Simulation summary

Formula, Symmetry, Case, Method, Remark, Result
ordered Cs0.5Rb1.5S, P-4m2, -, hybrid DFT (HSE06), -, theoretical least direct gap 2.94 eV; theoretical band gap with spin-orbit coupling 2.84 eV
Ba2Pt4Sb3Zn, P-4m2, -, DFT (r2SCAN), -, formation energy -0.88 eV/atom
F6HgNiRb2, Fm-3m, -, r2SCAN+U, -, distance to the next valence band of its spin 0.51 eV
Co2Ir9Rh, P4/mmm, -, DFT (r2SCAN), -, "sizes of spin moments (with spin-orbit coupling, Co) 1.98 μB"
FeGe2RhY, I-4m2, -, DFT (r2SCAN), -, resistivity times mean free path along worst axis 46.3 ×10⁻¹⁶ Ω m²
HN2NaO6, C2/c, -, DFT (r2SCAN), -, energy above hull 25 meV/atom; cohesive energy 3.71 eV/atom; density 2.17 g/cm³
MoTi, Amm2, -, DFT (r2SCAN), -, interband ε2 (3 eV) 19; interband ε2 (5 eV) 13
O5Pr2Ti, Pnma, "(110) slab, top layer 2 O (out of 3 O), then O (out of 3 O) and Ti, from the bulk band edges", hybrid DFT (HSE06), 4f levels left out, surface electron affinity 1.30 eV
C7H3IN4, P2_1, pressure: 1.5 GPa, HSE06+D3(BJ), doubtful, mean electron effective mass 4.14 m_e
CuAsTeO6, P-31c, -, r2SCAN+U, -, mean Bader charge (Cu) 0.87 e; mean Bader charge (As) 2.81 e; mean Bader charge (Te) 3.35 e; mean Bader charge (O) -1.17 e
AgBr8Hg2Tl2, C2/m, -, r2SCAN+rVV10, -, "band centre from the Fermi level (filled shells, Hg 5d) -6.80 eV; electrons per atom (filled shells, Br 4p) 5.4; band centre from the Fermi level (filled shells, Br 4p) -2.53 eV"
O7VY3, C222_1, -, hybrid DFT (HSE06), -, electronic permittivity 4.71; refractive index 2.17; birefringence 0.061; reflectance below the gap 0.136; electronic polarisability 18.4 Å³ per formula unit